{"compound": "BiNOF6", "space_group": "Pa-3", "method": "r2SCAN+rVV10", "net magnetization [μB per atom]": 0.00}
{"compound": "NaGaO2 (sodium gallate)", "space_group": "Pna21", "method": "r2SCAN", "bandgap (r2SCAN, SOC not included) [eV]": 3.56}